Calculated properties

compound	symmetry	system	method	remark	result
Ca6Se3O2	C2/m	biaxially strained by -1% in the (001) plane	r2SCANh	-	calculated energy gap 0.66 eV
Ba2SrYS4	P2/m	-	r2SCAN+rVV10	-	plasma frequency ω_p 3.33 eV; root-mean-square Fermi velocity 6.98 ×10⁵ m/s; ρ·λ 31.1 ×10⁻¹⁶ Ω m²; smallest principal plasma frequency 3.11 eV; ħω_p (max) 3.50 eV; resistivity × MFP along the best axis 28.7 ×10⁻¹⁶ Ω m²
CrNiP	P-62m	-	DFT (PBEsol)	without LO-TO splitting	highest phonon wavenumber at q = 0 (without LO–TO splitting) 437 cm-1
Zr2MoO6	P-1	-	GW (G₀W₀@r2SCAN)	-	calculated lowest direct bandgap 1.20 eV; calculated E_g (with SOC) 1.17 eV; absolute energy difference between the majority- and minority-spin VBMs 2.47 eV; energy separation between the spin-up and spin-down conduction band minima 0.28 eV; Z(VBM) 0.70; quasiparticle weight at the conduction band minimum 0.70